Ni2Bi (P21/c, no. 14) by the learned potential PET-OMATPES, at its own relaxed structure and not DFT's → volume after relaxation with a machine learning potential 18.63 Å³/atom, E_f (MLIP energies, MLIP-relaxed geometries) 0.034 eV atom⁻¹, formation energy with respect to competing phases, with relaxations and energies from the same ML interatomic potential 34 meV/atom
Ba2NiGe2P5 (C2/m, no. 12) by the learned potential PET-OMATPES, at its own relaxed structure and not DFT's → volume after relaxation with a machine learning potential 22.98 Å³/atom, E_f (MLIP energies, MLIP-relaxed geometries) -0.593 eV atom⁻¹, formation energy with respect to competing phases, with relaxations and energies from the same ML interatomic potential 152 meV/atom